Simulation summary

Task: estimate the DFT-r2SCAN result for La$_{3}$Ni$_{4}$Si$_{4}$ in Immm.
Answer: elastic stiffness C11 177 GPa, elastic stiffness C12 72.9 GPa, elastic stiffness C13 82.5 GPa, elastic stiffness C22 157 GPa, elastic stiffness C23 81.6 GPa and elastic stiffness C33 179 GPa

Task: estimate the DFT-r2SCAN result for AgCuF$_{6}$ in R$\bar{3}$.
Answer: elastic stiffness C11 60.9 GPa, elastic stiffness C12 -5.7 GPa, elastic stiffness C13 31.9 GPa, elastic stiffness C33 92.6 GPa, elastic stiffness C44 51.4 GPa and elastic stiffness C14 -24.1 GPa